According to r2SCAN+rVV10, amorphous Al$_2$O$_3$–HfO$_2$–SrO (60 mol% Al$_2$O$_3$, 24 mol% HfO$_2$, 16 mol% SrO) (remark: a learned potential made the glass; this method failed its lab check; its conductivities tend to be low) has a 600 K thermal conductivity by the Allen-Feldman (AF) method of 1.22 W/m·K.
According to r2SCAN+rVV10, amorphous HfO$_2$–TiO$_2$ (86 mol% HfO$_2$, 14 mol% TiO$_2$) (remark: a learned potential made the glass; this method failed its lab check; its conductivities tend to be low) has a 100 K thermal conductivity by the Allen-Feldman (AF) method of 0.412 W/m·K, a 150 K thermal conductivity by the Allen-Feldman (AF) method of 0.579 W/m·K, a 200 K thermal conductivity by the Allen-Feldman (AF) method of 0.709 W/m·K, a 250 K thermal conductivity by the Allen-Feldman (AF) method of 0.805 W/m·K, a 400 K thermal conductivity by the Allen-Feldman (AF) method of 0.961 W/m·K and a 500 K thermal conductivity by the Allen-Feldman (AF) method of 1.01 W/m·K.
According to r2SCAN+rVV10, amorphous Si47Al25Zn16La12 oxide (remark: a learned potential made the glass; this method failed its lab check; its conductivities tend to be low) has a 600 K thermal conductivity by the Allen-Feldman (AF) method of 0.913 W/m·K.